r²SCAN predicts that Zn2GeO4 [Imma] has a conventional cell volume of 292.0 Å³, a number of atoms in the cell of 28 and a volume per atom of 10.43 Å³.

r²SCAN gives Ba3RuO5 [P4/mmm] a cell volume V (9 atoms) of 149.9 Å³.

PW91 gives MoSTe [F-43m] a unit cell volume (48 atoms) of 1101 Å³ and a volume per atom of 22.94 Å³.

r²SCAN predicts that Co2CuAl4 [R-3m] has a volume of the conventional unit cell (hexagonal axes) of 271.8 Å³ and a number of atoms in the cell of 21.

PBEsol predicts that TeSe [#123] has a unit-cell volume (2 atoms) of 52.84 Å³ and a volume per atom of 26.42 Å³.

MS0 predicts that K2CaIBr3 [Cm] has a volume of the unit cell (14 atoms) of 502.5 Å³.

r²SCAN0 predicts that Si₇Ge [#121] has a unit cell volume of 322.1 Å³ and a number of formula units Z of 2.

r²SCAN gives Al₇Zn₅ [#164] a conventional cell volume (Z = 1) of 183.7 Å³ and a volume per atom of 15.31 Å³.

r²SCAN gives ThSiS [#139] a volume of the conventional unit cell of 263.3 Å³ and a number of formula units Z of 4.

PET-OMAD-S (machine-learned potential) gives Pb₂SiGe₇ [#44] a unit-cell volume of 512.5 Å³, a number of formula units Z of 2 and a volume per atom of 25.63 Å³.

r²SCAN+U+rVV10 gives MnCuRb₂Cl₆ [#166] a volume of the conventional unit cell (hexagonal axes) of 1424 Å³, a number of atoms in the cell of 60 and a volume per atom of 23.73 Å³.

PBEsol gives B3Ta3N8 [P-6] a unit cell volume of 156.0 Å³ and a number of formula units Z of 1.

r²SCAN+rVV10 predicts that In₂SeS₂ [#9] has a unit cell volume (20 atoms) of 528.4 Å³.

PBE predicts that Ba2ZrSnO6 [Fm-3m] has a conventional cell volume (Z = 4) of 594.3 Å³.

PBEsol gives Au3Cu5O4 [C2] a volume of the unit cell (Z = 2) of 342.3 Å³.

PBEsol predicts that InAlAsSb [P3m1] has a volume of the conventional unit cell of 114.7 Å³, a number of atoms in the cell of 4 and a volume per atom of 28.68 Å³.

r²SCAN+U predicts that In₂FeLiO₅ [#156] has a volume of the unit cell (9 atoms) of 103.4 Å³.

PBEsol gives CdAu₃MnBe₃ [#146] a conventional cell volume (hexagonal axes, Z = 3) of 332.0 Å³.

HSE06 gives Ga₂ZnAgLa [#22] a unit cell volume of 412.5 Å³ and a number of atoms in the cell of 20.

r²SCAN predicts that cubic perovskite CsCaF3 [Pm-3m] has a cell volume of 92.15 Å³ and a number of atoms in the cell of 5.

r²SCAN gives RhZr₂H [#140] a volume of the unit cell (16 atoms) of 244.5 Å³ and a volume per atom of 15.28 Å³.

PET-OMAD-S (machine-learned potential) predicts that Mg2ZnO3 [C2/m] has a conventional cell volume of 227.8 Å³ and a number of atoms in the cell of 24.

HSE06 gives CuCo₂SrO₄ [#123] (remark: doubtful: the cell isn't fully relaxed) a volume of the conventional unit cell (Z = 1) of 111.2 Å³.

r²SCAN+rVV10 predicts that GaAg₂BaTe₄ [#121] has a volume of the conventional unit cell of 497.0 Å³, a number of formula units Z of 2 and a volume per atom of 31.06 Å³.